Computed values

Task: estimate the r²SCAN with HSE06 band edges result for a vacancy on the oxygen sublattice (V_O) in orthorhombic Bi₄BrNbO₈ (Pbcn) (Wyckoff position 8d at (0.09, 0.43, 0.81), chemical potential limit that minimizes the defect formation energy) (remark: further charges may be stable; By its imaginary polar vibration the perfect crystal would distort at 0 K, and these numbers are for the undistorted form).
Answer: formation energy with Fermi level at valence band top (charge +2) -3.92 eV, formation energy with Fermi level at valence band top (charge +1) -1.14 eV and formation energy with Fermi level at valence band top (charge 0) 1.65 eV